DFT results

Task: estimate the AMSET (r2SCAN's bands fitted to HSE06's, with spin-orbit coupling) result for corundum-type Mg₄Ta₂O₉ (temperature: 300, bands: hse06, carriers: holes, doping: 19).
Answer: POP share of the total hole scattering rate at 300 K (pure crystal) 94 %, polar optical phonon scattering rate of holes in the pure crystal at 300 K 49.6 per ps, AMSET-calculated mobility at 300 K for a hole concentration of 10¹⁹ cm⁻³ 11 cm²/(V s), AMSET electrical conductivity at 300 K for a hole concentration of 10¹⁹ cm⁻³ 18 S/cm and p-type Seebeck coefficient S (10¹⁹ cm⁻³, 300 K, AMSET) 402 μV K⁻¹

Task: estimate the AMSET (r2SCAN's bands fitted to HSE06's, with spin-orbit coupling) result for the sodium scandium sulfide Na₃Sc₇S₁₂ [C2/m, monoclinic] (temperature: 300, bands: hse06, carriers: holes, doping: 19).
Answer: POP share of the total hole scattering rate at 300 K (pure crystal) 93 %, polar optical phonon scattering rate of holes in the pure crystal at 300 K 69.5 per ps and p-type Seebeck coefficient S (10¹⁹ cm⁻³, 300 K, AMSET) 275 μV K⁻¹